Calculated properties

At the HSE06 level, tetragonal CaLa₂Ru in P4/mmm shows a unit cell volume of 130.4 Å³ and a number of formula units Z of 1.

According to SevenNet-l3i5 (machine-learned potential), tetragonal TaNbO₅ in I4mm has a unit cell volume (14 atoms) of 272.7 Å³.

According to BEEF-vdW, Rh3Pd in I4/mmm has a unit cell volume (8 atoms) of 116.9 Å³.

At the PBEsol level, rhombohedral Sn₅C₄Ge in R3m shows a unit cell volume (hexagonal axes) of 543.3 Å³ and a number of formula units Z of 3.

According to r2SCAN, monoclinic Li₂AuCd₂ in C2/m has a unit cell volume of 176.8 Å³, a number of atoms in the cell of 10 and a volume per atom of 17.68 Å³.

According to LDA, MgZn2Se3 in I-4m2 has a unit cell volume (Z = 2) of 272.3 Å³.

At the HSE06+D3 level, triclinic C₆H₁₂N₂O₄ in P-1 shows a unit cell volume (Z = 1) of 193.8 Å³ and a volume per atom of 8.073 Å³.

According to r2SCAN, rhombohedral Ru₂SeS₃ in R-3 has a unit cell volume (hexagonal axes) of 563.0 Å³ and a number of formula units Z of 6.